DFT results

[DFT-PBE] VSnS3Se (P21/m) (remark: another spin order may be lower): total magnetization per formula unit = 0.86 Bohr magnetons
[optB88-vdW] Ti2Cl3Br3 (Cm) (remark: another spin order may be lower): net moment = 1.99 μB/formula unit
[DFT-r2SCAN] ThFe3Co2 (P6/mmm): magnetic moment = 10.11 μB/formula unit
[r2SCAN+rVV10] MgAu2S2 (P3121): magnetic moment per formula unit = 0.00 μB
[DFT-r2SCAN] MgMn4CoNi4 (R-3m): magnetic moment per formula unit = 19.0 μB
[DFT-r2SCAN] LaPdCuSi2 (I-4m2): magnetic moment = 0.00 μB per formula unit
[r2SCAN+rVV10] ZrGeTe3Se (Pmn21): magnetic moment = 0.00 μB per formula unit
[DFT-r2SCAN] ReBe22 (Fd-3m): net moment = 0.00 μB/formula unit
[DFT-r2SCAN] CsPtGe (P63/mmc): net moment per formula unit = 0.00 μB
[DFT-PBE] SrMn4Cu5Zn2 (P4/mbm) (remark: another spin order may be lower): net magnetic moment = 14.32 μB per formula unit
[DFT-r2SCAN] NaLaFeTaO6 (F-43m) (remark: another spin order may be lower): total magnetic moment = 5.0 μB/formula unit
[PBEsol+SOC] NiAg2Mn2O6 (R3) (remark: another spin order may be lower): magnetic moment per formula unit = 2.00 μB